{"compound": "Mg₃Ir₂PdIn₃", "space_group": "P-62m", "method": "PET-OMat-S (machine-learned potential)", "unit cell volume [Å³]": 167.1, "number of atoms in the cell": 9}
{"compound": "Y₁₁Mg₉Zn₄", "space_group": "Cmmm", "method": "r2SCAN", "unit cell volume (Z = 2) [Å³]": 1244}
{"compound": "CsSnBr₃", "space_group": "R-3m", "method": "SevenNet-0 (machine-learned potential)", "unit cell volume (hexagonal axes, Z = 3) [Å³]": 614.6}
{"compound": "SrCu2PF8", "space_group": "P-1", "method": "r2SCAN", "unit cell volume (12 atoms) [Å³]": 170.6}
{"compound": "HgPbSTe", "space_group": "R3m", "method": "PET-OMAD-S (machine-learned potential)", "unit cell volume (hexagonal axes) [Å³]": 400.8, "number of formula units Z": 3}
{"compound": "Ag₃Au₃O₄", "space_group": "R-3m", "method": "MACE-MPA-0 (machine-learned potential)", "unit cell volume (hexagonal axes) [Å³]": 524.2, "number of formula units Z": 3}
{"compound": "YIrSi", "space_group": "Pnma", "method": "r2SCAN", "unit cell volume [Å³]": 214.9, "number of atoms in the cell": 12}
{"compound": "VMn", "space_group": "Pm-3m", "method": "SevenNet-l3i5 (machine-learned potential)", "unit cell volume [Å³]": 23.77, "number of atoms in the cell": 2}
{"compound": "TiPtAu", "space_group": "I4mm", "method": "PET-MAD-S 1.6 (machine-learned potential)", "unit cell volume [Å³]": 97.75, "number of atoms in the cell": 6, "volume per atom [Å³]": 16.29}
{"compound": "NiCo2Sn2", "space_group": "P3m1", "method": "HSE06", "unit cell volume (Z = 1) [Å³]": 74.81}
{"compound": "HgSn₅", "space_group": "P6/mmm", "method": "r2SCAN", "unit cell volume (6 atoms) [Å³]": 161.4, "volume per atom [Å³]": 26.90}
{"compound": "NaSrP", "space_group": "P4/nmm", "method": "PET-OMat-S (machine-learned potential)", "unit cell volume [Å³]": 199.5, "number of formula units Z": 2}
{"compound": "Ba₂Bi₂OSe₄", "space_group": "P2₁/m", "method": "r2SCAN", "unit cell volume [Å³]": 569.2, "number of formula units Z": 2}
{"compound": "Ag₃Al₅", "space_group": "P4/mmm", "method": "r2SCAN", "unit cell volume [Å³]": 132.4, "number of atoms in the cell": 8}
{"compound": "β-NaFeO2-type MgSiN₂", "method": "SevenNet-0 (machine-learned potential)", "unit cell volume (Z = 4) [Å³]": 173.6, "volume per atom [Å³]": 10.85}
{"compound": "CaPbSe2", "space_group": "R-3m", "method": "PBEsol", "unit cell volume (hexagonal axes, 12 atoms) [Å³]": 324.4}
{"compound": "Zn₂Si₂As₃P", "space_group": "C2", "method": "r2SCAN+rVV10", "unit cell volume (16 atoms) [Å³]": 329.4, "volume per atom [Å³]": 20.59}
{"compound": "Y₃BO₆", "space_group": "Pnma", "method": "HSE06", "unit cell volume [Å³]": 521.2, "number of formula units Z": 4, "volume per atom [Å³]": 13.03}
{"compound": "Mg₅Te₄S", "space_group": "Immm", "method": "r2SCANh", "unit cell volume [Å³]": 488.6, "number of formula units Z": 2, "volume per atom [Å³]": 24.43}
{"compound": "GeSi₂", "space_group": "I-4m2", "method": "PBEsol", "unit cell volume (Z = 4) [Å³]": 250.0, "volume per atom [Å³]": 20.83}
{"compound": "LaLiGa₃", "space_group": "I-4m2", "method": "PET-MAD-S 1.6 (machine-learned potential)", "unit cell volume (10 atoms) [Å³]": 198.0}
{"compound": "CdI2-type SiS2", "space_group": "P-3m1", "method": "r2SCAN+D3(BJ)", "unit cell volume (3 atoms) [Å³]": 54.31}
{"compound": "Pb₅SSe₂Te₂", "space_group": "R3m", "method": "r2SCAN", "unit cell volume (hexagonal axes) [Å³]": 927.3, "number of formula units Z": 3}
{"compound": "TiP₄", "space_group": "C2/m", "method": "r2SCAN", "unit cell volume (10 atoms) [Å³]": 170.2}